Calculated properties

BiOCl on HfS3
functional: r2SCAN+rVV10 with HSE06 band edges
remark: this method failed a lab check: barrier for holes
valence band offset ΔE_v (positive if lower in BiOCl): 1.62 eV

HfSSe/indium monoselenide bilayer
functional: r2SCAN+rVV10 with HSE06 band edges
remark: this method failed a lab check: barrier for holes
valence band offset ΔE_v (positive if lower in HfSSe): -0.279 eV

bismuth oxychloride/CdPSe₃ bilayer
functional: r2SCAN+rVV10 with HSE06 band edges
remark: this method failed a lab check: barrier for holes
valence band offset ΔE_v (positive if lower in BiOCl): 1.97 eV

tin monosulfide/MoSSe bilayer
functional: r2SCAN+rVV10 with HSE06 band edges
remark: this method failed a lab check: barrier for holes
valence band offset ΔE_v (positive if lower in SnS): -0.422 eV

Mo₀.₅W₀.₅Te₂/platinum diselenide bilayer
functional: r2SCAN+rVV10 with HSE06 band edges
remark: this method failed a lab check: barrier for holes
valence band offset ΔE_v (positive if lower in Mo₀.₅W₀.₅Te₂): -0.782 eV

gallium(II) sulfide/PbFI bilayer
functional: r2SCAN+rVV10 with HSE06 band edges
remark: this method failed a lab check: barrier for holes
valence band offset ΔE_v (positive if lower in GaS): -0.111 eV

lanthanum oxyiodide/cadmium iodide bilayer
functional: r2SCAN+rVV10 with HSE06 band edges
remark: this method failed a lab check: barrier for holes
valence band offset ΔE_v (positive if lower in LaOI): 0.321 eV

Mo₀.₇₅W₀.₂₅S₂/WTeSe bilayer
functional: r2SCAN+rVV10 with HSE06 band edges
remark: this method failed a lab check: barrier for holes
valence band offset ΔE_v (positive if lower in Mo₀.₇₅W₀.₂₅S₂): 0.752 eV

PtTeSe on MoSTe
functional: r2SCAN+rVV10 with HSE06 band edges
remark: unreliable, as it has next to no gap; this method failed a lab check: barrier for holes
valence band offset ΔE_v (positive if lower in PtTeSe): 0.670 eV

hafnium disulfide/BiITe bilayer
functional: r2SCAN+rVV10 with HSE06 band edges
remark: this method failed a lab check: barrier for holes
valence band offset ΔE_v (positive if lower in HfS₂): 1.05 eV

Bi₂Te₂S/tin diselenide bilayer
functional: r2SCAN+rVV10 with HSE06 band edges
remark: this method failed a lab check: barrier for holes
valence band offset ΔE_v (positive if lower in Bi₂Te₂S): -0.782 eV

WSi₂N₄/lead iodide bilayer
functional: r2SCAN+rVV10 with HSE06 band edges
remark: this method failed a lab check: barrier for holes
valence band offset ΔE_v (positive if lower in WSi₂N₄): -1.11 eV

cadmium iodide/platinum disulfide bilayer
functional: r2SCAN+rVV10 with HSE06 band edges
remark: this method failed a lab check: barrier for holes
valence band offset ΔE_v (positive if lower in CdI₂): -0.184 eV

Mo₀.₂₅W₀.₇₅Se₂/tungsten disulfide bilayer
functional: r2SCAN+rVV10 with HSE06 band edges
remark: this method failed a lab check: barrier for holes
valence band offset ΔE_v (positive if lower in Mo₀.₂₅W₀.₇₅Se₂): -0.494 eV

WSSe on WSe2
functional: r2SCAN+rVV10 with HSE06 band edges
remark: this method failed a lab check: barrier for holes
valence band offset ΔE_v (positive if lower in WSSe): -0.011 eV

zirconium disulfide/PtTeS bilayer
functional: r2SCAN+rVV10 with HSE06 band edges
remark: this method failed a lab check: barrier for holes
valence band offset ΔE_v (positive if lower in ZrS₂): 0.497 eV